Simulation summary

Crystal, Symmetry, Method, Result
ThCoGe3, I4mm, r2SCAN meta-GGA, conventional cell volume 181.8 Å³; number of formula units Z 2
rock-salt ZnTe, Fm-3m, r2SCAN+SOC, conventional cell volume (Z = 4) 188.3 Å³
marcasite FeTe2, -, r2SCAN meta-GGA, conventional cell volume (6 atoms) 127.1 Å³
Cu2MnCl4, Cmmm, r2SCAN+U, conventional cell volume 286.6 Å³; number of atoms in the cell 14
HfV3C4, Pm-3m, DFT-LDA, conventional cell volume (8 atoms) 76.05 Å³
YPO2F2, P-4m2, optB88-vdW, conventional cell volume (Z = 1) 76.47 Å³
CsCoRuP2, I-4m2, r2SCAN meta-GGA, conventional cell volume (Z = 2) 213.7 Å³
NbSiC2, P3m1, LAK, conventional cell volume 149.0 Å³; number of atoms in the cell 12
NaLi2TeF, P4/mmm, PET-MAD-S 1.6 (machine-learned potential), conventional cell volume (5 atoms) 83.89 Å³; volume per atom 16.78 Å³
Rb4KH5, R-3m, r2SCAN meta-GGA, "conventional cell volume (hexagonal axes, 30 atoms) 784.3 Å³"
Li2CaSiS4, I-42m, r2SCAN meta-GGA, conventional cell volume (Z = 2) 309.3 Å³; volume per atom 19.33 Å³
Cd2BeSeTe2, P3m1, DFT (PBE), conventional cell volume (Z = 1) 174.9 Å³
CoPt3GeSi3, Pm, r2SCAN meta-GGA, conventional cell volume 116.0 Å³; number of formula units Z 1
Au2InPd7Sn2, Cm, r2SCAN meta-GGA, conventional cell volume 401.8 Å³; number of atoms in the cell 24; volume per atom 16.74 Å³
B33 ZrNi, -, PET-OMAD-S (machine-learned potential), conventional cell volume 129.1 Å³; number of formula units Z 4
NaBa2OsO6, Fm-3m, HSE06 hybrid DFT, conventional cell volume 569.2 Å³; number of atoms in the cell 40
LaFe5As3, Cmcm, r2SCAN meta-GGA, conventional cell volume (36 atoms) 579.2 Å³
InSn2SbSe5, Cmc21, r2SCAN+rVV10, conventional cell volume 987.5 Å³; number of formula units Z 4
In2SnO5, P-1, r2SCAN+rVV10, conventional cell volume 400.0 Å³; number of atoms in the cell 32
CuSnBi, F-43m, r2SCAN meta-GGA, conventional cell volume (Z = 4) 291.0 Å³
CdHg2Zn2Se5, Imm2, PET-OMAD-S (machine-learned potential), conventional cell volume 519.0 Å³; number of formula units Z 2
AgAlCr4Se8, F-43m, r2SCAN meta-GGA, conventional cell volume 1204 Å³; number of formula units Z 4
Ti2TaNbRu4, P4/mmm, PET-OMat-S (machine-learned potential), conventional cell volume 122.8 Å³; number of atoms in the cell 8
In3GaAl4Sb3As5, Pm, r2SCAN meta-GGA, conventional cell volume 436.0 Å³; number of formula units Z 1